Calculated properties

compound, symmetry, case, method, remark, formation energy [eV per atom], experiment
rhombohedral SrMg4Sb2Te2, "R-3m, No. 166", -, optB86b-vdW, -, -0.8, -
cubic BaSi2S5, "Fd-3m, No. 227", -, r²SCAN, -, -1.3, -
Na2PdGeO4, P4/nmm, no spin, r²SCAN, -, -1.5, -
TlCoCl3, P63/mmc, -, r2SCAN+rVV10, -, -1.1, -
tetragonal RbH8AlN4, "P4/n, No. 85", -, GGA-PBE, doubtful: it includes the strain energy of another functional's geometry, -0.6, -
tetragonal OsBeSi, "I4mm, No. 107", -, r²SCAN, -, -0.5, -
tetragonal SrAuSi3, "P4/nmm, No. 129", -, r²SCAN, -, -0.3, -
tetragonal BaPt5Si, "P4/mmm, No. 123", -, GGA-PBEsol, -, -0.4, -
cubic Ba2IrNbO6, "Fm-3m, No. 225", -, r²SCAN, -, -2.6, -
tetragonal Ba3Fe3O7, "P4/mmm, No. 123", -, r2SCAN+U, -, -2.2, -
tetragonal Cs2BaO2, "I-42d, No. 122", -, HSE, -, -1.5, -
Cs2TiS6, C2/c, -, r2SCAN+rVV10, -, -1.1, -
tetragonal RbNaAu2, "I4/mcm, No. 140", -, r2SCAN+rVV10, -, -0.1, -
Ba2Mn2O5, Ima2, -, PBE+U, -, -2.5, -
orthorhombic RbPbBr3, "Pnma, No. 62", -, r2SCAN+rVV10, -, -1.5, -
SnGe2Si3N8, Pm, -, optB88-vdW, doubtful: it includes the strain energy of another functional's geometry, -0.5, -
zinc-blende CuCl, F-43m, -, GGA-PBEsol, -, -0.4, formation enthalpy -135 kJ/mol (298 K)
monoclinic Mn3CrO8, "P2/m, No. 10", -, r2SCAN+U, -, -1.9, -
Sc4SeS3, Pm-3m, -, SCAN, doubtful: it includes the strain energy of another functional's geometry, -2.0, -
hexagonal WFeP2, "P63/mmc, No. 194", non-spin-polarized, r²SCAN, -, -0.3, -
monoclinic Mo2TcO8, "C2/m, No. 12", -, HSE06+D3, -, -1.7, -
trigonal NaAlS2, "P3m1, No. 156", -, GGA-PBE, -, -1.0, -
cubic YAuPb, "F-43m, No. 216", -, r²SCAN, -, -0.8, -
orthorhombic Eu2RhPd2Si3, "Amm2, No. 38", -, r²SCAN, -, -0.9, -